{"formula": "NbLi2F6", "sg": "P-31m, #162", "xc": "r²SCAN and HSE06", "electronic dielectric constant": 2.29, "ionic dielectric constant": 5.57, "refractive index": 1.51, "birefringence": 0.010, "reflectivity below the band gap": 0.042, "electronic part of the polarisability (αel) [Å³ per formula unit]": 6.95}
{"formula": "YGa6 contact to InAs(001)", "xc": "r2SCAN", "interfacial energy γ [J/m²]": 0.06}
{"formula": "Al3Ga2P4As(010) surface", "sg": "Imm2, #44", "case": "3.9 Å slab", "xc": "HSE06", "E_vac − E_VBM [eV]": 6.23}
{"formula": "bilayer Bi2SeS2", "xc": "r²SCAN+rVV10", "remark": "this method failed a lab check: work of separation", "separation work [J/m²]": 0.272}
{"formula": "RbKNaBP2", "sg": "C2/m", "xc": "r²SCAN+rVV10 shifted to the HSE06 gap", "refractive index at 589 nm for light polarized along b": 2.04, "index of refraction at 589 nm for light polarized perpendicular to the ab-plane": 2.44, "refractive index along the a axis at 589 nm": 2.69}
{"formula": "SnSc6Se4", "sg": "Cmcm, #63", "xc": "r2SCAN", "Sc 3d projected DOS at the Fermi level (states/eV per Sc atom)": 1.00, "Sn 5s projected DOS at the Fermi level (states/eV per Sn atom)": 0.011, "Sn 5p projected DOS at the Fermi level (states/eV per Sn atom)": 0.14, "Se 4p projected DOS at the Fermi level (states/eV per Se atom)": 0.059}
{"formula": "a-TeO2", "case": "Cu_{i}", "xc": "HSE06", "remark": "this method failed its lab check; a learned potential made the glass; the carrier often lies away from the defect", "CTL standard deviation across sites, (+3/+2), relative to E_VBM [eV]": 0.51, "CTL standard deviation across sites, (+3/+1), relative to E_VBM [eV]": 0.21}
{"formula": "YNi2Al3", "sg": "P6/mmm", "xc": "r2SCAN", "rms thermal displacement of Y atoms parallel to c at 298 K [Å]": 0.085, "rms displacement of Y perpendicular to c at 298 K [Å]": 0.070, "rms thermal displacement of Ni atoms parallel to c at 298 K [Å]": 0.069, "rms displacement of Ni perpendicular to c at 298 K [Å]": 0.076, "rms thermal displacement of Al atoms parallel to c at 298 K [Å]": 0.070, "rms displacement of Al perpendicular to c at 298 K [Å]": 0.077}